* Li2CdZrSe4 (space group P2/m): r2SCAN shifted to the HSE06 gap refractive index at 589 nm for light polarized at 30° to a 3.05, refractive index for 589 nm light polarised parallel to the b-axis 3.41, index of refraction at 589 nm for light polarized 10° from the c-axis 3.68
* AsOF (space group P2₁/c): r2SCAN+rVV10 shifted to the HSE06 gap refractive index at 589 nm for light polarized at 28° to a 1.70, index of refraction at 589 nm for light polarized 50° from the c-axis 1.79, refractive index for 589 nm light polarised parallel to the b-axis 1.86
* TlNpCl₅ (space group C2/c): r2SCAN+rVV10 shifted to the HSE06 gap index of refraction at 589 nm for light polarized 19° from the c-axis 1.87, refractive index for 589 nm light polarised parallel to the b-axis 1.95, refractive index at 589 nm for light polarized at 44° to a 1.97
* Li₂O₂ (space group C2/m): r2SCAN shifted to the HSE06 gap refractive index for 589 nm light polarised parallel to the b-axis 1.50, refractive index at 589 nm for light polarized at 25° to a 1.52, index of refraction at 589 nm for light polarized 47° from the c-axis 1.83
* Cs₃BSe₃O₁₂ (space group P2₁/c): r2SCAN shifted to the HSE06 gap refractive index at 589 nm for light polarized at 25° to a 1.63, refractive index for 589 nm light polarised parallel to the b-axis 1.64, index of refraction at 589 nm for light polarized 13° from the c-axis 1.65
* Tl₃PrSm₂Se₆ (space group C2/m): r2SCAN+rVV10 shifted to the HSE06 gap refractive index for 589 nm light polarised parallel to the b-axis 3.00, RI at 589 nm (along a) 3.00, refractive index n for 589 nm light polarised normal to (001) 3.06
* C20H14N6PdS4 (space group P-1): r2SCAN+rVV10 shifted to the HSE06 gap refractive index at 589 nm for light polarized at 31° to b 1.67, index of refraction at 589 nm for light polarized 29° from the c-axis 2.88, refractive index at 589 nm for light polarized at 41° to a 3.07
* C₁₉H₁₅O₂P (space group P1̄): r2SCAN+rVV10 shifted to the HSE06 gap refractive index at 589 nm for light polarized at 51° to a 1.82, index of refraction at 589 nm for light polarized 40° from the c-axis 1.92, refractive index at 589 nm for light polarized at 44° to b 1.99
* Sr₃Fe₂CmO₈ (space group Amm2): r2SCAN+U shifted to the HSE06 gap RI at 589 nm (along a) 1.07, refractive index for 589 nm light polarised parallel to the b-axis 1.04, index of refraction along c at a wavelength of 589 nm 2.42
* BiAuSnTe3 (space group P21/m): r2SCAN+rVV10 shifted to the HSE06 gap principal refractive index at 589 nm (axis close to the bc-plane normal) 5.31, refractive index for 589 nm light polarised parallel to the b-axis 6.11, index of refraction at 589 nm for light polarized 4° from the c-axis 5.41
* AgBiCl₄ (space group C2/c): r2SCAN+rVV10 shifted to the HSE06 gap index of refraction at 589 nm for light polarized 48° from the c-axis 2.07, refractive index at 589 nm for light polarized at 14° to a 2.11, refractive index for 589 nm light polarised parallel to the b-axis 2.16
* Cu2MnSnTeSe3 (space group Cm): r2SCAN+rVV10 shifted to the HSE06 gap index of refraction at 589 nm for light polarized 23° from the c-axis 2.87, refractive index at 589 nm for light polarized at 15° to b 2.88, refractive index at 589 nm for light polarized at 60° to a 3.45